First-principles data

Q: What does r2SCAN+rVV10 give for W2C(010) on top of Ba2PCl(0001)?
A: The shortest interfacial contact distance is 2.48 Å and the dipole-induced potential shift at the interface is 0.549 eV.

Task: estimate the DFT (r2SCAN) result for AgGaSiO4 (space group I-4).
Answer: stiffness matrix element C11 128 GPa, stiffness matrix element C12 59.6 GPa, stiffness matrix element C13 74.6 GPa, stiffness matrix element C33 108 GPa, stiffness matrix element C44 31.5 GPa and stiffness matrix element C66 31.2 GPa

Task: estimate the r2SCAN+rVV10 result for ReSbOF9 (space group P2_1/c).
Answer: maximum spin moment within an atomic sphere 0.33 Bohr magnetons and total energy of the lowest non-AM ordering minus that of the lowest AM ordering -0.6 meV per magnetic atom

Q: What does DFT (r2SCAN) give for Sc2Nb3C4 (space group C2/m)?
A: The bulk modulus K is 200 GPa.

Task: estimate the r2SCAN and r2SCAN+rVV10 result for MgZnTe2 (space group P-4m2) (remark: signs depend on the cell's orientation).
Answer: Pockels tensor component r13 2.67 pm/V and Pockels tensor component r51 2.45 pm/V

Task: estimate the DFT (r2SCAN) result for LaAg3Ti4O12 (space group Im-3).
Answer: magnetic moment at the Ag site 0.32 Bohr magnetons and magnetic moment at the O site 0.09 Bohr magnetons

Task: estimate the DFT (r2SCAN) result for Ba3Rh2RuO9 (space group R3m).
Answer: energy above the convex hull 0.0 meV/atom, cohesive energy per atom 5.21 eV atom⁻¹ and calculated density 6.90 g/cm^3

Task: estimate the DFT (r2SCAN) result for Mn4CoAuN2 (space group P-6m2).
Answer: density of states at the Fermi level with spin-orbit coupling 0.43 per eV per atom

Task: estimate the DFT (r2SCAN) result for CaSn2F11 (space group Ibam).
Answer: Bader volume averaged over Ca sites 12.3 Å3, Bader volume averaged over Sn sites 9.3 Å3 and Bader volume averaged over F sites 15.5 Å3

Q: What does DFT (r2SCAN) give for magnesium phosphide (Mg3P2) (space group P-3m1)?
A: The hole effective mass in the ab plane is 1.6 m_e and the effective hole mass along the crystallographic c axis is 0.17 m_e.

Q: What does hybrid DFT (HSE06) give for Ge6W8Mo3As6Te5Se2S15 (space group P3)?
A: The calculated min. direct gap is 0.82 eV.

Q: What does HSE06, intrinsic part, bands filled at 300 K give for B2 nickel monoaluminide?
A: The spin Hall conductivity (HSE06) is 137 ħ/e S/cm and the collinear spin Hall conductivity from HSE06 with spins parallel to the spin current is 0 ħ/e S/cm.

Task: estimate the HSE06+SOC result for SrGaAlTe4 (space group P4/nbm).
Answer: intrinsic σ/τ at 900 K 0.0013 ×10¹⁸ per Ω m s

Task: estimate the r2SCAN+rVV10 result for Cu2Sb (space group C2/m).
Answer: unscreened plasma energy of the conduction electrons 6.22 eV, lowest bare plasma energy over all polarisations 5.28 eV, energy of the lowest plasmon mode 14.98 eV, plasmonic quality factor −ε1/ε2 at 633 nm 0.69, total solar absorptance of an opaque surface 30 % and luminous transmittance of a 10 nm thick film 26 %

Q: What does DFT (r2SCAN) give for CoV2S4 (space group C2/m)?
A: The bulk modulus K is 80 GPa.

Task: estimate the r2SCAN with HSE06 band edges result for the Se_{i} defect in MgZn3Se4 (space group I-42m) (in the growth limit that most favours this defect).
Answer: defect formation energy at mid-gap 1.88 eV

Task: estimate the MACE-MPA-0 (machine-learned potential) result for TaW4Mo5 (space group P4/mmm) (remark: without LO-TO splitting).
Answer: highest optical phonon frequency at Γ 258 cm^-1

Task: estimate the r2SCAN+rVV10 result for Cs3SbS3 (space group P2_13).
Answer: stiffness matrix element C11 23.9 GPa, stiffness matrix element C12 10.6 GPa and stiffness matrix element C44 6.0 GPa

Q: What does PET-OMAD-S (machine-learned potential) give for Al2GaP2As (space group I4mm) (biaxial ε∥ = +0.5%, (110) plane)?
A: The cell volume per atom is 17.0 Å³/atom.

Task: estimate the r2SCAN shifted to the HSE06 gap result for Cs3SbBr2F6 (space group C2/m).
Answer: real part of the refractive index for E ∥ a at 589 nm 1.47, b-axis refractive index at 589 nm 1.48 and nc(589 nm) 1.49

Q: What does DD-RSH-CAM give for the O_{i} defect in strontium orthogermanate (Sr2GeO4) (space group Fddd)?
A: The transition level ε(-/2-) measured from the VBM is 5.31 eV and the transition level ε(-/2-) measured down from the CBM is 2.00 eV.

Q: What does DFT (r2SCAN) give for Zr2CoAu (space group P4/mmm)?
A: The nearest-neighbour bond length d(Zr–Co) is 2.79 Å and the nearest-neighbour bond length d(Zr–Au) is 2.97 Å.

Q: What does rev-vdW-DF2 give for a two-dimensional structure of Bi2Sb4SeTe8 (space group Cm) (1L nanosheet) (remark: doubtful)?
A: The conduction band minimum below the vacuum level is 4.51 eV.

Q: What does DFT (r2SCAN) give for Ho2S3 (space group Pnma) (remark: 4f levels left out)?
A: The pressure coefficient of the band gap dE_g/dP is -40.8 meV/GPa, the calculated volume deformation potential of the band gap aV is 3.52 eV, the calculated aV (lowest direct gap) is 3.52 eV and the incompressibility K is 86.3 GPa.